Computed values

orthorhombic ScNiZn (space group No. 63) by r²SCAN => superconducting energy gap 0.020 meV, London magnetic penetration depth 48 nm, coherence length ξ 3700 nm, phonon-enhanced Sommerfeld coefficient 5.7 mJ/(K² mol of formula units), electronic density of states N(E$_F$) for both spin directions 0.59 per eV per atom, free-carrier plasma frequency 4.8 eV
amorphous LaAlO3, interstitial N, mean over sites by HSE06 (remark: this method missed its lab check; a learned potential made the glass) => vertical CTL (-2 → -1) vs. VBM 0.78 eV, energy separation from the vertical -2 → -1 level up to the conduction band edge 4.49 eV, vertical CTL (-2 → -3) vs. VBM 4.48 eV, energy separation from the vertical -2 → -3 level up to the conduction band edge 0.79 eV, vertical CTL (-3 → -2) vs. VBM 1.37 eV, energy separation from the vertical -3 → -2 level up to the conduction band edge 3.89 eV
Cs2NdNpO6 (space group Fm-3m) by r2SCAN shifted to the HSE06 gap (remark: 4f levels left out) => static index of refraction (electronic only) 2.08, clamped-ion dielectric permittivity ε(∞) 4.33, n at 589 nm 2.16, V-number 18, lowest photon energy with direct absorption coefficient α$_{dir}$ ≥ 1 μm⁻¹ 3.88 eV, calculated absorption threshold measured from the band-gap energy 0.85 eV
Mg2ZrZn4 (space group Immm) by r²SCAN => D(E$_F$) 0.43 per eV per atom
B19 VPt (space group Pmma) by MEAM (force field) => wavenumber of the lowest-lying optical phonon at the Brillouin zone centre (negative if imaginary) 88.41 cm^-1
monoclinic CaAl$_2$SiO$_6$ (space group No. 9), boron atom occupying a silicon lattice site (BSi), under the most favorable growth conditions for the defect by r2SCAN with HSE06 band edges => defect formation energy at the valence band maximum (q = +2) 2.09 eV, defect formation energy at the valence band maximum (q = +1) 1.65 eV, defect formation energy at the valence band maximum (q = 0) 1.76 eV, defect formation energy at the valence band maximum (q = -1) 3.01 eV
ZnGa6Sn (space group P-1) by r²SCAN => N_3d(E$_F$) of Zn in states/(eV·Zn atom) 0.011, N_4s(E$_F$) of Ga in states/(eV·Ga atom) 0.079, N_4p(E$_F$) of Ga in states/(eV·Ga atom) 0.26, N_5s(E$_F$) of Sn in states/(eV·Sn atom) 0.076, N_5p(E$_F$) of Sn in states/(eV·Sn atom) 0.33
CdInAsTe (space group R3m) by PET-OMat-S (machine-learned potential) => ΔE$_f$ -0.31 eV atom⁻¹
D022 VPt3 (space group I4/mmm), +0.75% uniaxial strain along [110] by r²SCAN => mean transverse strain ε$_{trans}$ -0.193 %
SrTiNb2O8 (space group C2/m) by r²SCAN => wavenumber of the lowest-lying optical phonon at the Brillouin zone centre (negative if imaginary) 57.12 cm^-1
Pb2ZrTiO6 (space group P4mm), F on O's site, site 1b at 0.5 0.5 0.85 by r2SCAN with HSE06 band edges (remark: further charges may be stable) => spectral width of the emission at T = 300 K (h⁺ capture, initial q = 0) 0.62 eV
HfSiO4 (space group I41/amd), Nb on Hf's site by r2SCAN with HSE06 band edges => no. of unpaired e⁻ (charge +1) 0.00, no. of unpaired e⁻ (charge 0) 1, no. of unpaired e⁻ (charge -1) 2
orthorhombic Zr$_4$CAs (space group No. 36), dilute Cu impurity by r²SCAN => enthalpy of dissolution per Cu atom -0.62 eV, enthalpy of dissolution per Cu atom at saturation -0.27 eV, Cu-induced volume change per dopant atom -0.2 Å³, enthalpy of solution at saturation relative to that from the pure element 0.36 eV
triclinic MnCrO$_3$ (space group No. 2) by r2SCAN+U => V$_{zz}$ at the Mn nucleus -2.50 ×10²¹ V/m², (V$_{xx}$ − V$_{yy}$)/V$_{zz}$ at the Mn site 0.49, magnitude of the Mn quadrupole coupling constant 19.9 MHz, highest pure quadrupole resonance frequency of manganese 5.73 MHz, V$_{zz}$ at the Cr nucleus -0.97 ×10²¹ V/m², (V$_{xx}$ − V$_{yy}$)/V$_{zz}$ at the Cr site 0.82
orthorhombic CaCdFeGaO$_5$ (space group No. 19) by r2SCAN+U => density 5.42 g/cm3, energy relative to competing phases 17 meV/atom
BiGaO$_3$(001)/calcium oxide (100) heterostructure by r2SCAN+rVV10 with HSE06 band edges => E$_v$(BiGaO$_3$) - E$_v$(CaO) 0.0240 eV, E$_c$(BiGaO$_3$) - E$_c$(CaO) -2.35 eV